MgHg2O3 in Pmm2 was studied in DFT-r2SCAN, where its V/N equals 15.3 A^3/atom.